{"formula": "SrPtBi₂", "sg": "Cmmm", "xc": "PET-OMAD-S (machine-learned potential)", "conventional cell volume (Z = 2) [Å³]": 235.5}
{"formula": "Ta6InSn", "sg": "Pm-3", "xc": "DFT (PBE)", "conventional cell volume (8 atoms) [Å³]": 151.0}
{"formula": "Ca2Si", "sg": "Fm-3m", "xc": "SevenNet-0+D3(BJ) (machine-learned potential)", "conventional cell volume [Å³]": 352.3, "number of atoms in the cell": 12, "volume per atom [Å³]": 29.36}
{"formula": "Sr2RuPbO6", "sg": "P4/mmm", "xc": "DFT (PBEsol)", "conventional cell volume [Å³]": 138.0, "number of atoms in the cell": 10, "volume per atom [Å³]": 13.80}